First-principles data

1. rutile-type PdF2: DFT (r2SCAN) largest spin moment within a sphere 1.33 μB, mean spin splitting in the top 1 eV of filled states 0.067 eV, mean spin splitting in the bottom 1 eV of empty states 0.059 eV, best other order less best altermagnet 13 meV per magnetic atom
2. orthorhombic Sc2ZnN in Cmcm: DFT (r2SCAN) mean interband ε2 from 800 to 2500 nm 25
3. Cu2MgSiTeSe3 in Cm, Se on Te's site, in the growth that favours it most: r2SCAN with HSE06 band edges (remark: Its formation energy is below zero at every Fermi level, so either the crystal takes up this defect in bulk, or a competing phase that would limit it isn't listed) formation energy with Fermi level at valence band top (charge 0) -0.18 eV, formation energy with Fermi level at valence band top (charge -2) 4.23 eV
4. SiSn in I212121: PET-OMAD-S (machine-learned potential) bulk modulus 58 GPa
5. orthorhombic RhPt2B (100) in Pmmn, d_slab = 5.6 Å: DFT (PBEsol) (remark: doubtful: the cells may differ in a second way, such as a distortion that only some of them made, so their differences needn't come from the stated change) density of states within about 0.2 eV of the Fermi level 0.820 states/eV per atom
6. rhombohedral LiHF2 in R-3m: DFT (r2SCAN) density 2.303 g/cm³, mean distance to the nearest neighbour 1.352 Å, lattice constant a 2.959 Å, lattice constant c 13.11 Å, mean distance from the Li site to its 6 nearest neighbours 2.005 Å [observed: density 2.22 g/cm³, a = 3.003, c = 13.186 Å (CsCl2I type)]
7. potarite (PdHg): DFT (r2SCAN) rms displacement along one axis at 298 K (Pd) 0.101 Å, rms displacement along one axis at 298 K (Hg) 0.092 Å
8. B3 AlAs, H in an interstitial position (H_i): hybrid DFT (HSE06) transition level above valence band (+1/-1) 1.04 eV, transition level below conduction band (+1/-1) 1.05 eV